First-principles data

crystal, space group, system, method, result
V3AsSe3, Cm, -, r2SCAN+rVV10, volume per atom 18.4 Å^3/atom
Sr2PbZrO6, P21/c, -, DFT (r2SCAN), energy above the ground-state hull 0.0 meV per atom; atomization energy per atom 5.68 eV atom⁻¹; ρ 6.63 g/cm^3; formation energy E_f calculated with spin–orbit coupling (SOC) -2.737 eV atom⁻¹
SrPtGa2Ge, Imm2, -, DFT (r2SCAN), number of electrons in occupied 4s states per Ge atom 1.4; mean energy of the filled germanium 4s states measured from the Fermi level -8.99 eV; number of electrons in occupied 4p states per Ge atom 3.1; mean energy of the filled germanium 4p states measured from the Fermi level -3.32 eV
KNaS, Pnma, hole-type charge carriers, HSE06 with spin–orbit coupling, "Seebeck coefficient (1e+18 cm⁻³ doping, 600 K) 766 μV K⁻¹; Seebeck coefficient (1e+19 cm⁻³ doping, 600 K) 568 μV K⁻¹; Seebeck coefficient (1e+20 cm⁻³ doping, 600 K) 371 μV K⁻¹; Seebeck coefficient (1e+21 cm⁻³ doping, 600 K) 188 μV K⁻¹"